Calculated properties

We ran r2SCAN+rVV10 on BiIrBa3 in No. 63 and found that its unit cell volume (20 atoms) is 758.6 Å³ and its volume per atom is 37.93 Å³.
We ran DFT-r2SCAN on MnWO4 in P2/c and found that its conventional cell volume is 136.8 Å³ and its number of formula units Z is 2.
We ran PET-OMAD-S+D3(BJ) (machine-learned potential) on GaIn2Se2S in No. 8 and found that its volume of the unit cell (24 atoms) is 601.3 Å³.
When SrCaW2O8 in I-4 is calculated with DFT-r2SCAN, the conventional cell volume is 334.3 Å³, the number of formula units Z is 2 and the volume per atom is 13.93 Å³.
We ran r2SCAN+rVV10 on PtSn2Hf2Se10 in No. 8 and found that its cell volume V (30 atoms) is 755.6 Å³.
We ran DFT-HSE06 on Fe2Pb2OS2F2 in No. 139 and found that its conventional cell volume (18 atoms) is 302.1 Å³ and its volume per atom is 16.78 Å³.
We ran DFT-r2SCAN on OsTa2 in No. 139 and found that its unit cell volume (Z = 2) is 99.60 Å³ and its volume per atom is 16.60 Å³.
When CoSn2 (cobalt distannide) in No. 140 is calculated with PET-OMat-S (machine-learned potential), the unit cell volume is 223.1 Å³ and the number of formula units Z is 4.
We ran DFT-r2SCAN on CdAl5Fe in No. 40 and found that its unit-cell volume is 437.0 Å³ and its number of formula units Z is 4.
When CuAlCo3W in No. 139 is calculated with DFT-r2SCAN (remark: doubtful), the unit cell volume (Z = 4) is 286.2 Å³.
We ran rVV10 on SnZnSeTe in No. 38 and found that its cell volume V is 227.9 Å³ and its number of formula units Z is 2.
When Mo2Ta2Fe3O12 in No. 1 is calculated with r2SCAN+U, the cell volume is 223.1 Å³, the number of atoms in the cell is 19 and the volume per atom is 11.74 Å³.
When NbFeCaPbO6 in No. 216 is calculated with MACE-MPA-0 (machine-learned potential), the unit cell volume is 516.1 Å³ and the number of atoms in the cell is 40.
When L12 Ag3Au in No. 221 is calculated with DFT-PBEsol, the cell volume V (Z = 1) is 66.67 Å³.
We ran DFT-PBE on YLiRb2F6 in No. 225 and found that its cell volume (Z = 4) is 657.2 Å³ and its volume per atom is 16.43 Å³.
When CdZnS2 in No. 115 is calculated with DFT-r2SCAN, the cell volume is 89.26 Å³, the number of formula units Z is 1 and the volume per atom is 22.32 Å³.
We ran r2SCAN+rVV10 on Al7As4PS3 in No. 26 and found that its unit cell volume (30 atoms) is 672.0 Å³.
When Pd (palladium) is calculated with DFT-PBEsol, the volume of the conventional unit cell is 58.09 Å³ and the number of atoms in the cell is 4.
When cubic elpasolite cesium sodium yttrium fluoride is calculated with DFT-r2SCAN, the unit cell volume is 732.2 Å³ and the number of atoms in the cell is 40.
We ran r2SCAN+rVV10 on PuCuTlSe3 in No. 63 and found that its unit-cell volume (24 atoms) is 615.1 Å³.
We ran DFT (LDA) on 4H-Au in P63/mmc and found that its volume of the conventional unit cell is 66.29 Å³ and its number of atoms in the cell is 4.
When Rh5Ge2Si in Pbam is calculated with DFT-PBEsol, the cell volume is 216.6 Å³ and the number of atoms in the cell is 16.
We ran DFT (LDA) on cubic vanadium nitride and found that its volume of the conventional unit cell (8 atoms) is 66.22 Å³.
When Sn2CuZnP3Sb in No. 1 is calculated with DFT-PBEsol, the unit cell volume is 186.3 Å³, the number of formula units Z is 1 and the volume per atom is 23.29 Å³.